DFT results

Within DFT (r2SCAN), Ga3InP2As2 (Cm, No. 8) is found to have a wavenumber of the lowest-lying optical phonon at the Brillouin zone centre (negative if imaginary) of 61.90 cm^-1.
YCa2Te3 (P-3m1, No. 164) was studied in DFT (LDA), where its wavenumber of the lowest-lying optical phonon at the Brillouin zone centre (negative if imaginary) equals 77.25 cm^-1.
Within DFT-PBEsol, Zn3HgMg2Se6 (P3m1, No. 156) is found to have a wavenumber of the lowest-lying optical phonon at the Brillouin zone centre (negative if imaginary) of 20.31 cm^-1.
Within PET-OMat-S (machine-learned potential), Ni3N (P-6m2) (on the lattice of Mn3N) is found to have a wavenumber of the lowest-lying optical phonon at the Brillouin zone centre (negative if imaginary) of 121.1 cm^-1.
Within DFT (r2SCAN), MgCdPbZnSe4 (I-4) (+2% uniaxial strain along [110], other dimensions held) is found to have a wavenumber of the lowest-lying optical phonon at the Brillouin zone centre (negative if imaginary) of 44.82 cm^-1, a mean electronic dielectric constant ε∞ of 6.272 and a mean long-wavelength refractive index of 2.504.
Within DFT-PBEsol, In4NAs3 (Pmm2, No. 25) (on the lattice of In4NP3) is found to have a wavenumber of the lowest-lying optical phonon at the Brillouin zone centre (negative if imaginary) of 28.92 cm^-1.
Within DFT-PBEsol, P2Te2SeS (P-1, No. 2) is found to have a wavenumber of the lowest-lying optical phonon at the Brillouin zone centre (negative if imaginary) of 50.47 cm^-1.
cubic BAs (+0.8% uniaxial strain along [110]) was studied in GFN1-xTB (tight binding), where its wavenumber of the lowest-lying optical phonon at the Brillouin zone centre (negative if imaginary) equals 693.7 cm^-1.
AlB2-type YSi2 (+2.4% uniaxial strain along [1-100]) was studied in DFT-PBEsol, where its wavenumber of the lowest-lying optical phonon at the Brillouin zone centre (negative if imaginary) equals 136.2 cm^-1.
Lu2C3N6 (R-3c, No. 167) (+1.6% uniaxial strain along [1-100]) was studied in DFT-PBEsol, where its wavenumber of the lowest-lying optical phonon at the Brillouin zone centre (negative if imaginary) equals 52.66 cm^-1, its mean electronic dielectric constant ε∞ equals 3.932 and its mean long-wavelength refractive index equals 1.983.
HfTaNi4Si4 (Cmmm) was studied in hybrid DFT (HSE06), where its wavenumber of the lowest-lying optical phonon at the Brillouin zone centre (negative if imaginary) equals 103.0 cm^-1.
Within DFT-PBEsol, In4ScN5 (I-4m2, No. 119) is found to have a wavenumber of the lowest-lying optical phonon at the Brillouin zone centre (negative if imaginary) of 74.74 cm^-1.
Within PET-MAD-S 1.6 (machine-learned potential), HfTiPd2Cu2Al2 (P-4m2) is found to have a wavenumber of the lowest-lying optical phonon at the Brillouin zone centre (negative if imaginary) of 38.04 cm^-1.
TaCa2CsO5 (Immm, No. 71) was studied in DFT-PBEsol, where its wavenumber of the lowest-lying optical phonon at the Brillouin zone centre (negative if imaginary) equals 84.90 cm^-1, its mean electronic dielectric constant ε∞ equals 4.279 and its mean long-wavelength refractive index equals 2.068.
Within optB88-vdW, Li2TeI6 (R-3, No. 148) is found to have a wavenumber of the lowest-lying optical phonon at the Brillouin zone centre (negative if imaginary) of 47.52 cm^-1.
K3Na2AuO2Te (P-4m2) was studied in DFT-PBEsol, where its wavenumber of the lowest-lying optical phonon at the Brillouin zone centre (negative if imaginary) equals 42.37 cm^-1, its mean electronic dielectric constant ε∞ equals 3.590 and its mean long-wavelength refractive index equals 1.895.
AuSrSF (P4/nmm, No. 129) was studied in DFT-PBEsol, where its wavenumber of the lowest-lying optical phonon at the Brillouin zone centre (negative if imaginary) equals -130.9 cm^-1.
Mg4LaGe3 (P4/mmm, No. 123) was studied in DFT (r2SCAN), where its wavenumber of the lowest-lying optical phonon at the Brillouin zone centre (negative if imaginary) equals 74.15 cm^-1.
Within r2SCAN+D3(BJ), AlPSiS (P3m1) is found to have a wavenumber of the lowest-lying optical phonon at the Brillouin zone centre (negative if imaginary) of 99.19 cm^-1, an orientation-averaged phonon thermal conductivity at room temperature of 46.41 W/(m·K), a phonon thermal conductivity perpendicular to the c-axis at room temperature of 67.86 W/(m·K), a κL,c(300 K) of 3.527 W/(m·K) and a direction-averaged lattice contribution to the thermal conductivity at room temperature with every element isotopically pure of 47.33 W/(m·K).
Within PET-OMat-S (machine-learned potential), GaInTi2 (P4/mmm, No. 123) is found to have a wavenumber of the lowest-lying optical phonon at the Brillouin zone centre (negative if imaginary) of 97.17 cm^-1.
Sc3P2Se (Immm, No. 71) (on the lattice of Sc3As2Se) was studied in MACE-MPA-0 (machine-learned potential), where its wavenumber of the lowest-lying optical phonon at the Brillouin zone centre (negative if imaginary) equals 106.5 cm^-1.
Rh3IrYCa (R3m, No. 160) (+2.4% shear strain between [0001] and [1-100]) was studied in DFT (r2SCAN), where its wavenumber of the lowest-lying optical phonon at the Brillouin zone centre (negative if imaginary) equals 84.79 cm^-1.
Al2In2P3As (R3m, No. 160) (-1.5% biaxial strain in the (0001) plane) was studied in GFN1-xTB (tight binding), where its wavenumber of the lowest-lying optical phonon at the Brillouin zone centre (negative if imaginary) equals 19.81 cm^-1.
Within DFT (r2SCAN), SrCdO2 (P3121) is found to have a wavenumber of the lowest-lying optical phonon at the Brillouin zone centre (negative if imaginary) of 15.98 cm^-1, a mean electronic dielectric constant ε∞ of 3.949 and a mean long-wavelength refractive index of 1.987.
Within hybrid DFT (HSE06), GaNaAs (C2/m, No. 12) (at 1.5 GPa) is found to have a wavenumber of the lowest-lying optical phonon at the Brillouin zone centre (negative if imaginary) of 83.24 cm^-1.
Cl (P21/c, No. 14) (at 3 GPa) was studied in BEEF-vdW (remark: doubtful: it relaxed to a cell whose proportions differ from the given one's by over 8%), where its wavenumber of the lowest-lying optical phonon at the Brillouin zone centre (negative if imaginary) equals 80.34 cm^-1.
AgAuZrMg (F-43m, No. 216) was studied in PET-OMat-S (machine-learned potential), where its wavenumber of the lowest-lying optical phonon at the Brillouin zone centre (negative if imaginary) equals 77.20 cm^-1.
Within r2SCAN+D3(BJ), C2HgN2 (I-42d, No. 122) (at 0.5 GPa) is found to have a wavenumber of the lowest-lying optical phonon at the Brillouin zone centre (negative if imaginary) of 40.00 cm^-1.
Within MACE-MPA-0 (machine-learned potential), Pt5SiAs (P4/mmm, No. 123) is found to have a wavenumber of the lowest-lying optical phonon at the Brillouin zone centre (negative if imaginary) of -136.5 cm^-1.
ZnHfZr (I4mm, No. 107) (on the lattice of ZrTiZn) was studied in hybrid DFT (HSE06), where its wavenumber of the lowest-lying optical phonon at the Brillouin zone centre (negative if imaginary) equals 156.2 cm^-1.
Within PET-OMat-S (machine-learned potential), Zn2SnPb3Te6 (P3m1, No. 156) is found to have a wavenumber of the lowest-lying optical phonon at the Brillouin zone centre (negative if imaginary) of -25.04 cm^-1.
Within DFT-PBEsol, Tl4PI (R-3m) (on the lattice of Cs4PI) is found to have a wavenumber of the lowest-lying optical phonon at the Brillouin zone centre (negative if imaginary) of -91.06 cm^-1.